Pd₃Ta (Pm3̄m) / r²SCAN (remark: the magnetic order is undecided) / net moment 0.90 μB/formula unit